Simulation summary

Task: estimate the the study of doping limits (r²SCAN, against HSE06's band edges) result for trigonal Al₄Ga₂O₉ (space group P-3c1, trigonal).
Answer: E_CBM − E_pin for n-type doping 1.42 eV and lowest Fermi level attainable by p-type doping, referenced to the VBM 1.05 eV

Task: estimate the the study of doping limits (r²SCAN, against HSE06's band edges) result for CdP₂Si chalcopyrite.
Answer: E_CBM − E_pin for n-type doping -0.09 eV, lowest Fermi level attainable by p-type doping, referenced to the VBM -0.07 eV and max(n-type doping limit below CBM, p-type doping limit above VBM) -0.07 eV

Task: estimate the the study of doping limits (r²SCAN, against HSE06's band edges) result for orthorhombic AlAs₃Ca₃ (space group Pnma, orthorhombic).
Answer: E_CBM − E_pin for n-type doping -0.21 eV and lowest Fermi level attainable by p-type doping, referenced to the VBM -0.14 eV

Q: What does the study of doping limits (r²SCAN+rVV10, against HSE06's band edges) give for pyrite-type CdS₂?
A: The E_CBM − E_pin for n-type doping is 1.19 eV, the lowest Fermi level attainable by p-type doping, referenced to the VBM is -0.82 eV and the max(n-type doping limit below CBM, p-type doping limit above VBM) is 1.19 eV.

Task: estimate the the study of doping limits (r²SCAN+rVV10, against HSE06's band edges) result for cubic ordered Hg₀.₇₅Zn₀.₂₅S (space group P-43m, cubic).
Answer: E_CBM − E_pin for n-type doping -0.57 eV